First-principles data

| Crystal | Symmetry | Case | Theory | Remark | Result | lab value |
|---|---|---|---|---|---|---|
| PrGdAg2O4 | No. 164 | - | r²SCAN | - | DOS effective mass md* of the conduction band 0.66 mₑ; effective conduction band density of states (300 K) 1.4e+19 cm⁻³; spacing of the two lowest conduction bands in the spin channel of the CBM 0.40 eV; effective hole mass 3.4 mₑ; density of states effective mass of holes 11 mₑ; effective density of states in the valence band at 300 K 9.2e+20 cm⁻³ | - |
| LaPtGa6 | No. 123 | - | PBEsol + SOC | - | λ 0.44; Σλ_ν/λ for the three lowest phonon branches (ν = 1–3) 26 %; superconducting transition temperature 0.38 K; anisotropic superconducting transition temperature 0.40 K; Tc (McMillan) 0.47 K; Allen-Dynes superconducting critical temperature 0.47 K | - |
| layered perovskite LiLaTiO4 | - | at a temperature of 300 K | r²SCAN | - | κL 6.3 W/(m K); isotopically pure lattice thermal conductivity 6.4 W/(m K); lattice thermal conductivity of a polycrystal with 100 nm grains 4.8 W/(m K); thermal diffusivity α (lattice only) 2.4 mm²/s; ρc_v 2.62 MJ/(m³ K); anharmonic linewidth/frequency (heat-capacity-weighted, %) 2.6 | - |
| Ti3Ir2NiAl3 | No. 189 | - | r²SCAN | - | volume 14.7 Å³/atom | - |
| full-Heusler Rh2MnGe | - | - | r²SCAN | - | one-dimensional rms displacement of Rh atoms at 0 K 0.035 Å; one-dimensional rms displacement of Mn atoms at 0 K 0.039 Å; one-dimensional rms displacement of Ge atoms at 0 K 0.039 Å | - |
| Ni (nickel) | - | - | r²SCAN | - | magnetisation μ0M 0.82 T; electron spin polarisation at εF -76 % | saturation magnetisation = 0.609 T (300 K) |
| Cs4RuO4 (001) surface | No. 87 | 5.9 Å slab | HSEsol | not the ground state | net magnetization 0.22 μB per atom | - |
| Rb2HgSnSe4 | No. 121 | - | r2SCAN+rVV10 | - | conduction-band effective mass 0.40 mₑ | - |
| Mg2RhAu5 | No. 55 | - | r²SCAN | - | volume 16.5 Å³/atom | - |
| RuRh3 | No. 221 | - | r²SCAN | - | R(450 nm) 78 %; R(550 nm) 81 %; R(633 nm) 81 %; R(650 nm) 81 % | - |
| Pd3Zn | No. 139 | - | r²SCAN | - | principal EFG component Vzz at the Zn site 0.11 ×10²¹ V/m²; EFG asymmetry parameter η at the Zn site 0.00; Zn NQCC (absolute value) 0.322 MHz; highest zero-field quadrupole resonance frequency of the Zn nuclei 0.097 MHz | - |
| cubic perovskite barium plutonate | - | - | r2SCAN+U | - | average volume of barium atoms by Bader partitioning 25.2 Å^3; average volume of plutonium atoms by Bader partitioning 15.5 Å^3; average volume of oxygen atoms by Bader partitioning 15.1 Å^3 | - |
| Mg(10-10) contact to monolayer MoSe2 | - | - | r2SCAN+rVV10 | - | rigid work of separation 0.552 J/m²; vertical distance between the monolayer and the surface 2.567 Å; WF of the contact 3.756 eV | - |
| C26H34Cl4NOPPd | No. 1 | - | r2SCAN+rVV10 | - | carbon 2p occupation number per atom 2.9; occupied C 2p band center relative to the valence band maximum -4.50 eV; phosphorus 3p occupation number per atom 2.8; occupied P 3p band center relative to the valence band maximum -3.25 eV; oxygen 2p occupation number per atom 4.3; occupied O 2p band center relative to the valence band maximum -5.19 eV | - |
| Ag2ZrSe3 | No. 1 | - | r2SCAN shifted to the HSE06 gap | - | n(0) 3.23; high-frequency dielectric constant ε∞ 10.4; refractive index n (λ = 589 nm) 4.26; optical birefringence (λ → ∞) 0.212; birefringence at a wavelength of 589 nm 0.419; optical absorption edge at 1 μm⁻¹ (direct transitions only) 1.76 eV | - |
| BaAgVS4 | No. 11 | - | HSE06 + SOC | - | ni at 900 K 4.7e+15 cm⁻³ | - |